Calculated properties

Task: estimate the r2SCAN+rVV10 result for Ag₂KP₂Rb₃ (space group Pm, monoclinic).
Answer: unit cell volume 237.4 Å³, number of atoms in the cell 8 and volume per atom 29.67 Å³